Computed values

- La5RhAu2N (Cmc21): DFT (r2SCAN) formation energy -0.93 eV per atom
- RbKAgI₃ (P2₁/m, #11): r2SCAN+rVV10 formation energy -1.21 eV per atom